Computed values

Task: estimate the PET-OMAD-S (machine-learned potential) result for CdZn₄S₄Se in R3m.
Answer: cell volume (hexagonal axes) 624.8 Å³ and number of atoms in the cell 30

Q: What does r2SCAN+U give for RbCoF₄ in P-1?
A: The cell volume (Z = 2) is 192.1 Å³ and the volume per atom is 16.01 Å³.

Q: What does SCAN+rVV10 give for MgPt2Al in I4/mmm?
A: The cell volume (8 atoms) is 113.4 Å³.

Q: What does SevenNet-l3i5 (machine-learned potential) give for Gd₃GaO in P-4m2?
A: The cell volume is 107.0 Å³ and the number of formula units Z is 1.

Q: What does r2SCAN give for Cs₂NaInH₆ in Fm-3m?
A: The cell volume (Z = 4) is 694.0 Å³.

Q: What does SevenNet-l3i5 (machine-learned potential) give for Al₅P₂Sb₃ in I-4m2?
A: The cell volume is 525.3 Å³ and the number of formula units Z is 2.

Task: estimate the r2SCAN+rVV10 result for WSnS₃Te in P2₁/m.
Answer: cell volume (Z = 2) 279.3 Å³

Task: estimate the r2SCAN result for Mo3CoNi2Si3 in Imm2.
Answer: cell volume (18 atoms) 256.7 Å³

Q: What does r2SCAN give for Cu₂MgCdO₄ in C2/m?
A: The cell volume is 173.3 Å³ and the number of formula units Z is 2.

Q: What does PBEsol give for GaPTe₂Se₂ in P1?
A: The cell volume (Z = 1) is 169.0 Å³.

Task: estimate the PBEsol result for NbMoW₁₀ in P-1.
Answer: cell volume (Z = 1) 189.4 Å³

Q: What does SevenNet-l3i5+D3(BJ) (machine-learned potential) give for Zn₃SiSe₂F₆ in P-3m1?
A: The cell volume is 208.2 Å³ and the number of atoms in the cell is 12.